AlSb (F-43m), interstitial H, in the growth that favours it most
functional: r2SCAN+rVV10 with HSE06 band edges
formation energy (E_F = E_g/2): 1.65 eV

Y3Ru4Al12 (P63/mmc), (10-10) surface, ending in half a plane of Y over 4 Al
functional: r2SCAN
γ_avg: 1.63 J m⁻²
mean tensile surface stress averaged over in-plane directions: 1.8 N/m

dolomite-type SrSnB₂O₆
functional: r2SCAN
equilibrium crystal shape (ECS) elongation: 1
flatness of the Wulff construction: 1.06
area fraction of the dominant facet family in the Wulff shape: 44 %
⟨γ⟩_Wulff: 0.88 J m⁻²
E_f of a 5 nm nanoparticle: -2.538 eV/atom
sphericity Ψ of the equilibrium particle shape: 0.911

Ga₂AuAgLa (P4/nmm, No. 129)
functional: MACE-MPA-0 (machine-learned potential)
cell volume per atom: 21.8 Å³ per atom

ordered RaSe₀.₂₅S₀.₇₅ (Cmmm, No. 65)
functional: r2SCAN+rVV10
enthalpy of formation: -2.27 eV/atom

Ba2ZnO3 (Immm), +2% uniaxial strain along [100]
functional: PET-OMat-S (machine-learned potential)
energy relative to the unstrained structure: 1.975 meV/atom
uniaxial stress (tension positive): 1.728 GPa

Be in place of Ge or Si at the interface of Si0.5Ge0.5 on Ge(001), 0.78×10¹⁴ per cm²
functional: r2SCAN
remark: the alloy is an ordered stand-in
segregation energy relative to bulk germanium: 0.08 eV
energy to transfer the dopant from the Si₀.₅Ge₀.₅ interior to the interface: -0.46 eV

AlCuIr₂ (P4mm, No. 99)
functional: HSE06
lowest optical phonon frequency at Γ (imaginary shown as negative): 103.6 cm-1

GaCuIrSr (R3m, No. 160)
functional: r2SCAN
hyperbolic bandwidth: 0.00 eV
absorptive part ε_2 of the interband dielectric function averaged from 800 to 2500 nm: 22

Mo₄Ta₈SbSe₂₃ (Cm, No. 8)
functional: r2SCAN+rVV10
bulk modulus: 49 GPa

Hf3NbAl2 (P-3m1)
functional: r2SCAN
average Bader volume of Hf: 17.6 Å3
average Bader volume of Nb: 20.7 Å3
average Bader volume of Al: 20.4 Å3

SrSeO₃ (P2₁/c, No. 14)
functional: r2SCAN
second-order elastic constant C44: 29.8 GPa
second-order elastic constant C55: 14.4 GPa
second-order elastic constant C66: 23.9 GPa
second-order elastic constant C15: -7.9 GPa
second-order elastic constant C25: -5.7 GPa
second-order elastic constant C35: 2.7 GPa

TiPuO₃Cl (C2/m, No. 12)
functional: r2SCAN
Pu magnetic moment: 4.26 Bohr magnetons
Ti magnetic moment: 0.05 Bohr magnetons

Al₃CuPd₁₂ (P4/mmm, No. 123)
functional: r2SCAN
Cu-site V_zz: 0.28 ×10²¹ V/m²
Cu quadrupolar asymmetry parameter η_Q: 0.00
Cu NQCC (absolute value): 1.50 MHz
highest Cu NQR frequency: 0.752 MHz

Al₆Ni₇Si₂ (R3̄m, No. 166)
functional: r2SCAN
cell volume per atom: 12.1 Å³ per atom

C₁₀H₁₇Cl₅ORuS₂ (P1̄, No. 2)
functional: r2SCAN+rVV10
NN H–C separation: 1.09 angstrom
NN C–O separation: 1.16 angstrom
NN C–Cl separation: 1.77 angstrom
NN C–S separation: 1.82 angstrom
NN Ru–C separation: 1.82 angstrom
NN Ru–Cl separation: 2.40 angstrom

IrSiS (P2₁/c, No. 14), P_S
functional: r2SCAN with HSE06 band edges
number of singly occupied orbitals in the 0 charge state: 1
number of singly occupied orbitals in the -1 charge state: 0.00

CsRb2NpF6 (C2/m)
functional: HSE06
theoretical lowest direct bandgap: 2.09 eV

orthorhombic Mo₃Y₂O₁₂ (Pbcn, No. 60), Ca_Y
functional: r2SCAN, against HSE06's band edges
acceptor level above the VBM: 1.36 eV
distance of the deepest charge transition level from the closer band edge: 1.36 eV

NaEuPt2P2 (P63/mmc)
functional: r2SCAN
resistivity–mean free path product along the worst axis: 33.2 ×10⁻¹⁶ Ω m²
transport spin polarization P_t: -37 %

KYbSiS4 (P21)
functional: r2SCAN
energy above the convex hull: 0.0 meV/atom
cohesive energy of the solid: 4.27 eV/atom
calculated density: 3.54 g/cm^3
E_form (SOC): -1.514 eV/atom
expt.: KYbSiS4 (monoclinic): density 3.621 g/cm³ (single crystal, calculated from X-ray cell, X-ray diffraction)

ZnLa₂O₂ (I4/mmm, No. 139)
functional: r2SCAN
Drude plasma frequency: 3.39 eV
RMS Fermi velocity: 4.37 ×10⁵ m/s
ρ_0λ product: 22.4 ×10⁻¹⁶ Ω m²
minimum plasma frequency: 1.60 eV
highest plasma frequency ω_p in any direction: 3.99 eV
figure of merit ρλ along the optimal transport axis: 16.6 ×10⁻¹⁶ Ω m²

Sc₃YO₆ (Ia3̄, No. 206), electrons
functional: r2SCAN+SOC
(PF/τ)_max (300 K): 4.3 ×10¹⁰ W/(m K² s)
(PF/τ)_max (600 K): 12 ×10¹⁰ W/(m K² s)
(PF/τ)_max (900 K): 19 ×10¹⁰ W/(m K² s)

C₁₀H₁₀ClCrNO₃ (P1̄, No. 2)
functional: r2SCAN+rVV10
second-order elastic constant C45: 1.5 GPa
second-order elastic constant C46: 3.6 GPa
second-order elastic constant C56: -1.5 GPa